PBE+U run on Ba2NdFe3O8 [No. 123] finished: volume of the unit cell (14 atoms) = 191.7 Å³
DFT-PBE run on Zn5Se4Te [No. 119] finished: volume of the unit cell = 494.7 Å³, number of formula units Z = 2, volume per atom = 24.74 Å³
r2SCAN+rVV10 run on SrErAuSe3 [No. 63] finished: volume of the unit cell (Z = 4) = 590.6 Å³, volume per atom = 24.61 Å³
DFT-r2SCAN run on Ti2SiGeO8 [No. 119] finished: volume of the unit cell (24 atoms) = 241.8 Å³, volume per atom = 10.07 Å³
LAK run on Cs3Na2SiP3 [No. 64] finished: volume of the unit cell (72 atoms) = 2148 Å³
DFT-r2SCAN run on CaYS2 [No. 123] finished: volume of the unit cell (4 atoms) = 87.13 Å³, volume per atom = 21.78 Å³
DFT-r2SCAN run on KCdAs [No. 129] finished: volume of the unit cell (Z = 2) = 165.5 Å³
DFT-r2SCAN run on UIrGa5 [No. 123] finished: volume of the unit cell (Z = 1) = 123.9 Å³, volume per atom = 17.70 Å³
rev-vdW-DF2 run on CdPb3S4 [No. 221] finished: volume of the unit cell (8 atoms) = 200.5 Å³
DFT-r2SCAN run on zinc-blende SiGe finished: volume of the unit cell = 170.5 Å³, number of formula units Z = 4
SevenNet-l3i5+D3(BJ) (machine-learned potential) run on Ba5Au2O8 [No. 139] finished: volume of the unit cell (30 atoms) = 533.0 Å³
MEAM (force field) run on PdNi2 [No. 71] finished: volume of the unit cell = 74.54 Å³, number of atoms in the cell = 6